trigonal Co3 Cu3 Mo4 (P3m1) by DFT-PBEsol -> net magnetic moment μ 0.15 μB per atom
orthorhombic Bi1 F5 N2 (Immm) by r2SCAN+rVV10 shifted to the HSE06 gap -> refractive index at 589 nm for light polarized along a 1.45, refractive index n along [010] at λ = 589 nm 1.61, refractive index along the c axis at 589 nm 1.55
monoclinic Ga1 In1 O4 Zn1 (P2/m), Al at the Ga position paired with Mg at the Zn position, an ordered alloy by DFT-HSE06 -> total magnetic moment in charge state 0 0 μB
monoclinic Ag1 Al2 La2 (C2/m) by DFT-r2SCAN -> ρλ along the worst axis 30.9 ×10⁻¹⁶ Ω m²
rhombohedral Li1 Se2 Y1 (R3̄m), hole carriers by r2SCAN + spin-orbit coupling -> Seebeck coefficient S at T = 900 K and doping concentration 1e+18 cm⁻³ 675 uV/K, Seebeck coefficient S at T = 900 K and doping concentration 1e+19 cm⁻³ 477 uV/K, Seebeck coefficient S at T = 900 K and doping concentration 1e+20 cm⁻³ 284 uV/K, Seebeck coefficient S at T = 900 K and doping concentration 1e+21 cm⁻³ 119 uV/K
CaCoC (P4/nmm) by DFT (LDA) -> average DOS within approximately ±0.2 eV of the Fermi level 0.438 states/eV per atom
cubic Al3 Ga7 Ge13 Sr4 (P4̄3n) by DFT-r2SCAN -> density 5.09 g/cm^3, energy relative to competing phases 35 meV per atom, cohesive energy per atom 3.58 eV/atom, Fermi-level density of states 0.47 per eV per atom
MnCu3In4 (I4/mmm) by BEEF-vdW -> formation enthalpy 0.13 eV/atom
cubic Au1 Ba1 (Pm3̄m) by DFT-r2SCAN -> DOS(EF) 0.81 per eV per atom
orthorhombic Pt1 Ru1 W2 (Pmmm) by PBEsol+DMFT -> max. long-lived d moment (PM state) 0.073 μB, largest instantaneous d-shell magnetic moment 1.516 μB, quasiparticle mass enhancement 1.035
cubic Al4 Y1 Zr1 (F4̄3m) by SOGGA -> K0 103 GPa
orthorhombic Ge4 Ti5 (Pnma) by PBEsol+DMFT at 600 K with a fixed double counting, paramagnetic -> DMFT gap in the paramagnetic phase 0.0 eV, mass renormalisation factor within DMFT 1.20, Sommerfeld coefficient γ per formula unit from DMFT 14.3 mJ/(mol K²), largest instantaneous local magnetic moment along one axis from DMFT 1.65 μB, largest long-lived local moment along one axis in paramagnetic DMFT 0.10 μB